At the r²SCAN level, BaMg<sub>2</sub>O<sub>3</sub> in Cmc2<sub>1</sub>, #36 shows a signed distance to the hull of all other phases (positive above) of 90 meV/atom. According to r²SCAN, NiGa5 in I4/mcm has a R(450 nm) of 72 %, a R(550 nm) of 73 %, a R(633 nm) of 73 % and a R(650 nm) of 72 %. According to r²SCAN+rVV10 shifted to the HSE06 gap, chalcopyrite InAlAs<sub>2</sub> has an ordinary refractive index at 589 nm of 3.54 and a refractive index along the c axis at 589 nm of 3.47. According to r²SCAN+rVV10, Na<sub>6</sub>MgBr<sub>6</sub>Cl<sub>2</sub> in Fm-3m, #225 has a zz component of the Na electric-field-gradient tensor in its principal axis system of -0.21 ×10²¹ V/m², an EFG asymmetry parameter η at the Na site of 0.38, an absolute value of eQV_zz/h at the sodium nucleus of 0.524 MHz, a highest NQR transition frequency for Na of 0.268 MHz, a zz component of the Mg electric-field-gradient tensor in its principal axis system of 0.00 ×10²¹ V/m² and a zz component of the Br electric-field-gradient tensor in its principal axis system of 5.44 ×10²¹ V/m². According to r²SCAN, Hf<sub>2</sub>Mn<sub>3</sub>Ga in P6<sub>3</sub>/mmc, #194 has a magnitude of the spin contribution to the hafnium magnetic moment in the presence of SOC of 0.37 μ_B and a magnitude of the spin contribution to the manganese magnetic moment in the presence of SOC of 3.27 μ_B. At the r²SCAN level, Nb<sub>2</sub>SeS in Pmm2, #25 ((3,3) superlattice) shows a volume of 16.7 A^3/atom. According to GGA-PBEsol, MnFeIn<sub>2</sub> in Fm-3m, #225 has a softest optical mode frequency at q = 0 (negative if unstable) of 123.4 cm⁻¹. According to r²SCAN+U, FeWO<sub>3</sub>F<sub>2</sub> in Cmcm, #63 has an electron effective mass m* of 2.00 m0. According to r²SCAN, Au<sub>2</sub>InGa<sub>3</sub> in P-4m2, #115 has a g(E<sub>F</sub>) of 0.30 per eV per atom. At the r²SCANh level, Zn<sub>2</sub>Ge<sub>2</sub>AsP<sub>3</sub> in C2, #5 shows a calculated smallest direct gap of 2.00 eV, a bandgap calculated with spin–orbit coupling (SOC) of 1.81 eV, a ρ<sub>calc</sub> of 4.51 g cm⁻³ and a signed distance to the hull of all other phases (positive above) of 4 meV/atom. According to GAM, Ni<sub>2</sub>W<sub>2</sub>Si<sub>3</sub>Ge in P4mm, #99 (shear strain of +4.5% between the [100] and [001] directions) has a calculated VBM–CBM gap of 0.00 eV. At the r²SCAN+U+rVV10 level, the (121) surface of Bi<sub>2</sub>CoO<sub>3</sub>(SO<sub>4</sub>) in Pbcm, #57 (terminated by O over Co (out of CoO), O (out of CoO) and BiO, from the bulk band edges) shows a valence band maximum below the vacuum level of 6.19 eV. According to HSE06 + SOC, valence-band holes in WGe<sub>2</sub> in I4/mmm, #139 has a largest ratio of power factor to scattering time at 300 K of 1.3 ×10¹⁰ W/(m K² s), a largest ratio of power factor to scattering time at 600 K of 2.9 ×10¹⁰ W/(m K² s) and a largest ratio of power factor to scattering time at 900 K of 2.8 ×10¹⁰ W/(m K² s). According to HSE, the S-B pair (S<sub>Ge</sub>–B<sub>Ge</sub>) in diamond-cubic Ge in Fd-3m, #227 has a (+/0) charge transition level above the VBM of 0.41 eV and a (+/0) charge transition level below the CBM of 0.34 eV. According to r²SCAN with HSE06 band edges, a vacant W site in Ca<sub>2</sub>MgWO<sub>6</sub> in P2<sub>1</sub>/c, #14 (remark: further charges may be stable) has a (2-/4-) charge transition level above the VBM of 3.14 eV and a (2-/4-) charge transition level below the CBM of 1.71 eV. According to r²SCAN+rVV10, a two-layer FeC<sub>2</sub>N<sub>2</sub>S<sub>2</sub> slab has a work of adhesion (W<sub>ad</sub>) of 0.22 J m⁻², a shear stiffness of 11.8 GPa/nm and an interlayer gap between outermost atomic planes of 2.691 angstrom. At the r²SCAN level, the (101) surface of ThAu<sub>2</sub>Si<sub>2</sub> in I4/mmm, #139 (terminated by half a layer of Th over Au) shows a WF of 3.46 eV. At the PBEsol+D3 level, CaAg<sub>2</sub>SnSe<sub>4</sub> in I-42m, #121 shows a calculated VBM–CBM gap of 0.63 eV. According to GGA-PBEsol, MoNi<sub>3</sub>Co<sub>2</sub> in P-6m2, #187 (remark: doubtful) has a MAE (positive for easy axis) of 0.078 meV/atom and a MAE per unit volume (positive for easy-axis anisotropy) of 1.097 MJ/m³. At the PET-OMAD-S (machine-learned potential) level, SiGe<sub>7</sub> in P-4m2, #115 (-3% strain applied along the [110] axis) (remark: without LO-TO splitting) shows a highest-frequency Γ mode without LO–TO splitting of 387 cm⁻¹. At the r²SCAN level, the (01-15) surface of Ba2CaV2O8 in R-3m (ending in O over 2 O, O and Ba2CaV2) shows an outward shift δz of outer O atoms with respect to mid-slab of 0.19 angstrom. At the r²SCAN+D3(BJ) level, C<sub>8</sub>H<sub>8</sub>Br<sub>4</sub> in P2<sub>1</sub>/c, #14 shows a harmonic mean of the directional hole effective masses of 1.493 m0. According to r²SCAN+rVV10, NaPbIn<sub>2</sub>Br<sub>6</sub> in R3, #146 has a separation of the two highest valence bands in the VBM spin channel of 1.04 eV. According to LDA, TiPdGe in P-62m, #189 has an electronic density of states near the Fermi level (within about 0.2 eV) of 0.561 states/eV per atom. At the r²SCAN level, Hf<sub>4</sub>Ru<sub>5</sub>Si in R-3m, #166 shows a ΔE<sub>f</sub> of -0.82 eV atom⁻¹. At the r²SCAN+rVV10 level, CuInAsO<sub>5</sub> in Pbam, #55 shows a volume of 10.8 A^3/atom. At the r²SCAN+rVV10 level, Rb<sub>2</sub>P<sub>3</sub> in Fmmm, #69 shows a mean Rb Bader volume of 29.4 Å^3 and a mean P Bader volume of 31.9 Å^3. According to r²SCAN, LiHo<sub>3</sub>Ge<sub>2</sub>O<sub>8</sub>F<sub>2</sub> in C2/c, #15 has an elastic stiffness C46 of -6.5 GPa. At the r²SCAN level, α-Al<sub>2</sub>O<sub>3</sub> in R-3c, #167 shows a Frohlich constant for electrons of 1.62, an E<sub>b</sub> (electron polaron) of 177 meV, a m*<sub>pol</sub> (electron) of 0.54 m0, a valence-band Fröhlich constant of 5.34 and an average longitudinal optical (LO) phonon energy of 107 meV. According to r²SCAN+rVV10, NdCd (110) on ZrRu (110) has an ideal work of separation (W<sub>sep</sub>) of 2.78 J m⁻², a closest atomic contact across the interface of 2.84 angstrom and a contact potential V<sub>c</sub> of -0.80 eV. According to HSE, InGa<sub>3</sub>As<sub>4</sub> in Pmm2, #25 has a softest optical mode frequency at q = 0 (negative if unstable) of 60.26 cm⁻¹. At the r²SCAN level, Be<sub>2</sub>SeS in I-42d, #122 (remark: signs depend on the cell's orientation) shows a d14 coefficient for second-harmonic generation of -3.02 pm/V.